Within HSE06+SOC, p-type carriers in Ba3In2O5Se (P4/mmm, #123) is found to have a highest power factor over relaxation time (300 K) of 4.8 ×10¹⁰ W/(m K² s), a highest power factor over relaxation time (600 K) of 17 ×10¹⁰ W/(m K² s) and a highest power factor over relaxation time (900 K) of 30 ×10¹⁰ W/(m K² s). Within r2SCAN shifted to the HSE06 gap, PtSe (P42/mmc) is found to have an onset of direct absorption at 10 per μm of 2.21 eV and an efficiency of an ideal solar cell 0.5 μm thick by direct absorption of 14.4 %. Heusler Co2VAl was studied in r²SCAN, where its calculated whole band gap of the insulating spin equals 0.52 eV. A Li atom occupying a Zn lattice site (Li_Zn) in Cd2ZnO3 (Imm2, #44) was studied in r2SCAN with HSE06 band edges, where its transition level above valence band (+1/-1) equals 0.24 eV and its transition level below conduction band (+1/-1) equals 1.02 eV. Tc3Zr/amorphous Al2O3 was studied in r2SCAN with HSE06 band edges (remark: a learned potential made the glass; doubtful), where its hole barrier equals 4.343 eV. Sc2MgAl9 (P4/mmm, #123) was studied in r²SCAN, where its interband ε2 (0.5 eV) equals 41, its interband ε2 (0.75 eV) equals 41, its interband ε2 (1 eV) equals 38, its interband ε2 (1.25 eV) equals 36, its interband ε2 (1.5 eV) equals 35 and its interband ε2 (2 eV) equals 46. Hf6PdSe2 (P-62m, #189) was studied in r²SCAN, where its mean Bader basin volume (Hf) equals 17.5 Å³, its mean Bader basin volume (Pd) equals 22.5 Å³ and its mean Bader basin volume (Se) equals 23.5 Å³. A Li atom occupying a Zn lattice site (Li_Zn) in ordered Cd0.5Zn0.5S (Pmc21, #26) was studied in r2SCAN with HSE06 band edges, where its unpaired electrons (charge +1) equals 0.00, its unpaired electrons (charge 0) equals 1 and its unpaired electrons (charge -1) equals 0.00. NiIr3 (Cmmm, #65) was studied in r²SCAN, where its field gradient Vzz (Ni) equals 1.21 ×10²¹ V/m², its field gradient's asymmetry (Ni) equals 0.67, its quadrupole coupling size (Ni) equals 4.72 MHz and its highest NQR line (Ni) equals 2.53 MHz. The (100) surface of Ni5Zn2As (I4/mmm) (7.2 Å film) was studied in r²SCAN (remark: doubtful), where its density of states within about 0.2 eV of the Fermi level equals 0.823 states/eV per atom. Nb on Hf's site in Hf3SiO8 (I-42m) (site 4d at 0 0.5 0.25) was studied in HSE06, where its transition level above valence band (+1/0) equals 3.67 eV, its transition level below conduction band (+1/0) equals 2.64 eV, its transition level above valence band (0/-1) equals 4.41 eV, its transition level below conduction band (0/-1) equals 1.91 eV, its transition level above valence band (-1/-3) equals 6.02 eV and its transition level below conduction band (-1/-3) equals 0.29 eV. ordered MgSn0.5Si0.5P2 (I-4, #82) (temperature: 300, mass of: Mg, mass: 112.4) was studied in Boltzmann equation in r2SCAN, with Mg's mass set to 112.4, where its mean lattice thermal conductivity at 300 K by the Boltzmann equation in r2SCAN, with one element's mass changed equals 14.87 W/(m K), its lattice thermal conductivity in its best direction at 300 K by the Boltzmann equation in r2SCAN, with one element's mass changed equals 15.01 W/(m K), its lattice thermal conductivity in its worst direction at 300 K by the Boltzmann equation in r2SCAN, with one element's mass changed equals 14.59 W/(m K), its ratio of the best direction's lattice thermal conductivity to the worst's at 300 K by the Boltzmann equation in r2SCAN, with one element's mass changed equals 1.03, its mean lattice thermal conductivity with one isotope of each element at 300 K by the Boltzmann equation in r2SCAN, with one element's mass changed equals 16.13 W/(m K) and its mean width of the phonons, as a share of their frequency, at 300 K by the Boltzmann equation in r2SCAN, with one element's mass changed equals 0.69 %.